DFT results

DFT (r2SCAN) run on ScRuPdAl [F-43m, No. 216] finished: C11 = 280 GPa, C12 = 110 GPa, C44 = 82.6 GPa
DFT (r2SCAN) run on ZrMn2BC [Cmcm, No. 63] finished: C11 = 329 GPa, C12 = 141 GPa, C13 = 122 GPa, C22 = 312 GPa, C23 = 70.4 GPa, C33 = 418 GPa
r2SCAN+rVV10 run on C18H20MnN4O8 [P-1, No. 2] finished: C44 = 7.8 GPa, C55 = 17.9 GPa, C66 = 6.2 GPa, C14 = -3.5 GPa, C15 = -5.2 GPa, C16 = 5.4 GPa
r2SCAN+U run on Co2Ti3W(PO4)6 [R3, No. 146] finished: C15 = 3.8 GPa
DFT (r2SCAN) run on Pt9Cu2Ag [P4/mmm] finished: C11 = 300 GPa, C12 = 208 GPa, C13 = 205 GPa, C33 = 302 GPa, C44 = 92.8 GPa, C66 = 94.3 GPa
DFT (r2SCAN) run on Sc2HfCu3 [Cmmm, No. 65] finished: C11 = 172 GPa, C12 = 66.6 GPa, C13 = 91.2 GPa, C22 = 172 GPa, C23 = 83.4 GPa, C33 = 147 GPa
DFT (r2SCAN) run on Ti3Rh [Immm, No. 71] finished: C11 = 221 GPa, C12 = 109 GPa, C13 = 112 GPa, C22 = 247 GPa, C23 = 108 GPa, C33 = 249 GPa
DFT (r2SCAN) run on Ag2PdIrF8 [P-1] finished: C24 = -2.0 GPa, C25 = -0.1 GPa, C26 = -11.7 GPa, C34 = 1.0 GPa, C35 = -4.0 GPa, C36 = -9.0 GPa
r2SCAN+rVV10 and r2SCAN run on Pb9TiO11 [P4, No. 75] finished: C11 = 134 GPa, C12 = 39.0 GPa, C13 = 24.7 GPa, C33 = 17.7 GPa, C44 = 25.6 GPa, C66 = 27.1 GPa
DFT (r2SCAN) run on YRhSi [Pnma] finished: C44 = 92.1 GPa, C55 = 67.0 GPa, C66 = 82.5 GPa
DFT (r2SCAN) run on Ca2LaPt2 [P21/m] finished: C44 = 20.9 GPa, C55 = 15.4 GPa, C66 = 30.7 GPa, C15 = -4.0 GPa, C25 = 0.0 GPa, C35 = 1.3 GPa
DFT (r2SCAN) run on MoCrRhIr [Pmmm, No. 47] finished: C44 = 198 GPa, C55 = 179 GPa, C66 = 164 GPa
DFT (r2SCAN) run on HoRhGe [Pnma] finished: C44 = 77.5 GPa, C55 = 58.8 GPa, C66 = 68.9 GPa
r2SCAN+rVV10 run on Cl [Cmce, No. 64] finished: C44 = 17.0 GPa, C55 = 3.8 GPa, C66 = 8.0 GPa
DFT (r2SCAN) run on Ba2Zn7F18 [P-1, No. 2] finished: C45 = 1.4 GPa, C46 = 0.0 GPa, C56 = 0.7 GPa
DFT (r2SCAN) run on BaY2In3 [P4/mmm, No. 123] finished: C11 = 57.1 GPa, C12 = 41.5 GPa, C13 = 36.0 GPa, C33 = 70.5 GPa, C44 = 36.1 GPa, C66 = 42.2 GPa
DFT (r2SCAN) run on ordered Mg0.8Cd0.2S [P3m1, No. 156] finished: C11 = 88.5 GPa, C12 = 49.9 GPa, C13 = 43.0 GPa, C33 = 89.6 GPa, C44 = 18.4 GPa, C14 = -0.1 GPa
r2SCAN+rVV10 run on BaSr2Sb2 [P-3m1, No. 164] finished: C11 = 52.6 GPa, C12 = 24.3 GPa, C13 = 23.1 GPa, C33 = 23.2 GPa, C44 = 22.9 GPa, C14 = -1.8 GPa
r2SCAN+U run on MgNiP2O7 [C2, No. 5] finished: C44 = 109 GPa, C55 = 75.3 GPa, C66 = 38.0 GPa, C15 = 13.9 GPa, C25 = 18.3 GPa, C35 = 13.8 GPa
DFT (r2SCAN) run on Co4AuGa5 [P4/mmm, No. 123] (remark: elastically unstable) finished: C11 = 227 GPa, C12 = 126 GPa, C13 = 136 GPa, C33 = 203 GPa, C44 = -8.6 GPa, C66 = 90.5 GPa
DFT (r2SCAN) run on Nb6GaSn [Amm2, No. 38] finished: C44 = 76.3 GPa, C55 = 40.9 GPa, C66 = 85.4 GPa
DFT (r2SCAN) run on ScPd4Al3 [R-3m, No. 166] finished: C11 = 231 GPa, C12 = 123 GPa, C13 = 111 GPa, C33 = 200 GPa, C44 = 44.5 GPa, C14 = -23.3 GPa
DFT (r2SCAN) run on K2HAsO4·6H2O [Cc, No. 9] finished: C44 = 7.5 GPa, C55 = 8.0 GPa, C66 = 10.7 GPa, C15 = 1.6 GPa, C25 = -0.9 GPa, C35 = -0.5 GPa
r2SCAN+rVV10 run on CaY5Te6 [C2/m] finished: C46 = 27.9 GPa